Simulation summary

Q: What does r2SCAN meta-GGA give for a (110)-oriented surface of AlCo2SbTa2 in I-42d, No. 122 (film 4.1 angstroms in thickness)?
A: The γ_surf is 2.3 J/m^2.

Task: estimate the r2SCAN meta-GGA result for Ge2Rh3Zr in Pmc2_1, No. 26.
Answer: total magnetic moment per atom 0.0 μB per atom

Task: estimate the PET-OMat-S (machine-learned potential) result for a (100)-oriented surface of In2MgSr2 in P4/mbm, No. 127 (film 7.9 angstroms in thickness).
Answer: γ_surf 0.5 J/m^2

Q: What does HSE06 hybrid DFT give for Ag2CuF8Pb in P-1, No. 2?
A: The computed electronic band gap is 1.9 eV.

Q: What does r²SCAN with HSE06 band edges give for Pt3In on diamond(001) (remark: this method failed its lab check)?
A: The Schottky barrier to the conduction band is 4.47 eV and the Schottky barrier to the valence band is 0.83 eV.

Q: What does r²SCAN+U give for Pu2Br2F3 in C2/m?
A: The plutonium 6d occupation number per atom is 1.0, the VBM-referenced center of mass of the occupied Pu 6d partial DOS is -5.68 eV, the plutonium 5f occupation number per atom is 5.5, the VBM-referenced center of mass of the occupied Pu 5f partial DOS is -0.98 eV, the bromine 4p occupation number per atom is 5.2 and the VBM-referenced center of mass of the occupied Br 4p partial DOS is -4.18 eV.

Task: estimate the r2SCAN meta-GGA result for Ba3Ca8Sr3 in C2/m, No. 12.
Answer: number of interstitial electrons per formula unit 0.49

Task: estimate the r²SCAN+rVV10 result for C17H11NO4 in P-1, No. 2.
Answer: conduction-band density-of-states effective mass 16 m₀, CB effective density of states at 300 K 1.6e+21 per cm³, energy separation between the two lowest conduction bands 0.01 eV, effective mass (holes) 5.4 m₀, density of states effective mass of holes 8.2 m₀ and 300 K effective density of valence-band states NV 5.9e+20 per cm³

Task: estimate the r2SCAN meta-GGA result for Ir3NiSn4Sr2 in P-4m2, No. 115.
Answer: tin 5p occupation number per atom 2.9 and barycentre of the filled part of the Sn 5p band referenced to the Fermi energy -3.35 eV

Q: What does r2SCAN meta-GGA give for CaCu5-type Cu5La in P6/mmm, No. 191?
A: The percentage lattice strain Δa/a at 1% volume dilatation is 0.37 and the relative change in cell parameter c (%) for a relative volume change of 1% is 0.25.

Task: estimate the HSE06 hybrid DFT result for a (010)-oriented surface of Cu3Ga2O18Se6 in P2_1/c, No. 14 (top layer a half-occupied layer of O, then Se (out of Se2O), O, O (out of 4 O), 2 Ga (out of CuGa2) and 4 O, from the bulk band edges).
Answer: surface ionisation energy 8.0 eV

Q: What does GW (G0W0 from HSE06) give for NaPt2Te3 in R-3m, No. 166?
A: The computed direct band gap is 1.042 eV.

Q: What does r2SCAN meta-GGA give for AuCa8Sn2 in C2/m, No. 12?
A: The Js is 0.033 T and the spin polarization of the density of states at the Fermi level is 45 %.

Q: What does r2SCAN meta-GGA give for Nb4AlC2Sb in P-6m2?
A: The nearest-neighbour Nb–C distance is 2.20 Å, the nearest-neighbour Nb–Al distance is 2.87 Å and the nearest-neighbour Nb–Sb distance is 2.89 Å.

Task: estimate the r2SCAN meta-GGA result for Si2YZn2 in I4/mmm, No. 139.
Answer: wavelength of the dip in R(λ) 400 nm and reflectance at the dip minimum 47 %

Task: estimate the vdW-DF3-opt2 result for B1 LaN.
Answer: unit-cell parameter a 5.276 Å
Measurements on LaN (Fm-3m) find a = 5.3 Å (NaCl type).

Task: estimate the r²SCAN+U result for Co2O3Te in C2/c, No. 15 (calculated at 300 K).
Answer: median group velocity of heat-carrying phonons along the direction of highest thermal conductivity 2.5 km/s and median τ of heat-carrying phonons along the κ_max direction 15 ps

Q: What does r²SCAN + spin-orbit coupling give for CoScSn in Cmcm, No. 63?
A: The Co orbital moment for magnetization along the c axis is 0.055 μ_B and the Co orbital magnetic moment (spin quantization axis along b) is 0.054 μ_B.

Task: estimate the r²SCAN+rVV10 result for amorphous (Ga2O3)0.613(Al2O3)0.274(SnO2)0.113 (remark: a learned potential made the glass).
Answer: high-frequency relative permittivity (ε∞) 3.44 and εs 11.2

Task: estimate the r2SCAN meta-GGA result for a neutral Ir vacancy in IrIn3 in Pnma (Ir-rich).
Answer: defect formation energy (no ionic relaxation) 1.72 eV and ΔM_tot 0.0 μ_B

Q: What does r²SCAN+D3(BJ) give for Pd3SeS3Te2 in P3m1?
A: The ΔHf is -0.3 eV/atom.

Q: What does r²SCAN+rVV10 give for Cs3Np3PbS8 in R-3m, No. 166?
A: The Drude plasma frequency is 0.49 eV, the Fermi velocity vF (rms) is 1.00 ×10⁵ m/s, the interconnect figure of merit ρλ is 220 ×10⁻¹⁶ Ω m², the min. plasma freq. is 0.03 eV, the ωp,max is 0.60 eV and the ρλ along the most favorable axis is 147 ×10⁻¹⁶ Ω m².

Q: What does r²SCAN+rVV10 give for Br6CsNaTi in P312, No. 149?
A: The average net Bader charge per Cs atom is 0.88 e, the average net Bader charge per Na atom is 0.87 e, the average net Bader charge per Ti atom is 1.97 e and the average net Bader charge per Br atom is -0.62 e.

Task: estimate the r2SCAN meta-GGA result for Ni13Pd2 in P-1, No. 2.
Answer: EFG Vzz (Pd) 2.40 ×10²¹ V/m², Pd quadrupolar asymmetry parameter ηQ 0.24, magnitude of CQ(Pd) 38.3 MHz and highest zero-field quadrupole resonance frequency of the Pd nuclei 11.4 MHz

Q: What does HSE06 hybrid DFT give for a N atom occupying an O lattice site neighboring a P atom occupying a Si lattice site in zircon-type HfO4Si (remark: N_O–P_Si(-4) has rearranged away from the named sites; some electrons of N_O–P_Si(-4) may be the host's own; some electrons of P_Si(-5) may be the host's own; P_Si(-5) may not be converged)?
A: The complex binding energy for n-type limit, EF = Ec (positive = bound) is -1.27 eV.

Task: estimate the r2SCAN meta-GGA result for MgOSc2Ti in P4/mmm, No. 123 (remark: metallic, and in good metals electrons carry most of the heat).
Answer: B/G 1.53, longitudinal wave speed cL 7.15 km/s, shear wave velocity 4.22 km/s, Debye-averaged speed of sound 4.68 km/s, characteristic Debye temperature Θ 543 K and lower limit of lattice thermal conductivity 1.3 W/(m·K)

Q: What does r²SCAN+rVV10 give for BaCaFeSe3 in Cmcm?
A: The EFG Vzz (Ba) is 3.28 ×10²¹ V/m², the Ba quadrupolar asymmetry parameter ηQ is 0.77, the magnitude of CQ(Ba) is 18.7 MHz, the highest zero-field quadrupole resonance frequency of the Ba nuclei is 10.2 MHz, the EFG Vzz (Ca) is 0.60 ×10²¹ V/m² and the Ca quadrupolar asymmetry parameter ηQ is 0.79.

Task: estimate the r²SCAN+U result for CLi3NiO7P in P2_1/m, No. 11.
Answer: EFG Vzz (Ni) -4.39 ×10²¹ V/m², Ni quadrupolar asymmetry parameter ηQ 0.73, magnitude of CQ(Ni) 17.2 MHz, highest zero-field quadrupole resonance frequency of the Ni nuclei 9.32 MHz, EFG Vzz (C) 3.08 ×10²¹ V/m² and C quadrupolar asymmetry parameter ηQ 0.04

Q: What does r²SCAN+rVV10 shifted to the HSE06 gap give for TlCdSeCl in P3m1?
A: The ordinary refractive index at 589 nm is 2.58 and the index of refraction along c at a wavelength of 589 nm is 2.46.

Q: What does r2SCAN meta-GGA give for RbK2GeF8 in P2/m?
A: The conduction-band density-of-states effective mass is 21 m₀, the CB effective density of states at 300 K is 2.3e+21 per cm³, the ΔE to next CB (same spin) is 4.40 eV, the density of states effective mass of holes is 24 m₀, the 300 K effective density of valence-band states NV is 2.9e+21 per cm³ and the energy separation to the next valence band of the same spin is 0.05 eV.

Q: What does TPSS give for CsGaTe2 in Ama2?
A: The effective mass of electrons is 0.82 m₀.

Task: estimate the r²SCAN + spin-orbit coupling result for C10H8ClN3O2 in P-1.
Answer: r²SCAN energy gap with spin-orbit interaction 1.93 eV